Calculated properties

r2SCAN predicts that ZrTi2Ru (P4/mmm, no. 123) has a zirconium 4d density of states at the Fermi energy per eV per zirconium atom of 0.87, a titanium 3d density of states at the Fermi energy per eV per titanium atom of 0.96 and a ruthenium 4d density of states at the Fermi energy per eV per ruthenium atom of 0.23.

r²SCAN + spin-orbit coupling predicts that MoNiP2 (P6_3/mmc, no. 194) (remark: The undoped crystal's own electrons and holes change the coefficient by 10 μV/K or more up to 10²¹ per cm³ at 300 K, up to 10²¹ at 600 K and up to 10²¹ at 900 K, and the second set's often at heavier doping and lower temperature too. Those values, of which some even have their sign reversed, hang on the overlap, and on giving electrons and holes the same relaxation time. r2SCAN can close a real gap. HSE06 gives these bands no gap) has an undoped electrical conductivity over relaxation time along the a axis at 300 K of 230 ×10¹⁸ per Ω m s, an undoped electrical conductivity over relaxation time along the a axis at 600 K of 230 ×10¹⁸ per Ω m s, an undoped electrical conductivity over relaxation time along the a axis at 900 K of 230 ×10¹⁸ per Ω m s, a ratio of c-axis electrical conductivity to relaxation time at 300 K without doping of 250 ×10¹⁸ per Ω m s, a ratio of c-axis electrical conductivity to relaxation time at 600 K without doping of 250 ×10¹⁸ per Ω m s and a ratio of c-axis electrical conductivity to relaxation time at 900 K without doping of 250 ×10¹⁸ per Ω m s.